Computed values

- NiMoZr2 (P4/mmm, #123): DFT (r2SCAN) cell volume V (4 atoms) 69.92 Å³
- ordered AgTe2I0.5Br0.5 (C2, #5): r2SCAN+rVV10 unit cell volume (16 atoms) 538.4 Å³
- ZrPd2CoO6 (Cmmm, #65): r2SCAN+U cell volume 462.0 Å³, number of formula units Z 4
- WNbC2 (Pmm2): DFT (PBEsol) volume of the unit cell 43.15 Å³, number of atoms in the cell 4
- AuHgSF (C2/c, #15): r2SCAN+D4 volume of the conventional unit cell (Z = 8) 666.2 Å³
- WO3 (tungsten trioxide) (Cc, #9): N12 (remark: doubtful) unit cell volume (Z = 4) 221.1 Å³
- ZnBaAsF (P4/nmm, #129): DFT (r2SCAN) conventional cell volume 171.4 Å³, number of formula units Z 2
- Ba2FeNbO6 (barium iron niobate) (P4/mmm, #123): SevenNet-l3i5 (machine-learned potential) volume of the conventional unit cell (10 atoms) 140.1 Å³
- La2Zn3Al (Imm2): DFT (r2SCAN) cell volume V 290.3 Å³, number of atoms in the cell 12, volume per atom 24.19 Å³
- AlWN2 (P63/mmc, #194): DFT (PBE) unit-cell volume (8 atoms) 76.13 Å³
- Ti4CCl4 (P-3m1, #164): optB86b-vdW volume of the conventional unit cell (Z = 1) 152.0 Å³, volume per atom 16.89 Å³
- Sc4Co6InGa (P-3m1): PET-OMat-S (machine-learned potential) unit-cell volume 179.3 Å³, number of formula units Z 1